Calculated properties

| Crystal | Theory | Interface separation energy [J/m2] | Shortest interatomic distance across the interface [Å] | Interfacial dipole energy [eV] |
|---|---|---|---|---|
| sodium fluoride (100)/MgO2H2(0001) interface | r2SCAN+rVV10 | 0.447 | 1.74 | 0.462 |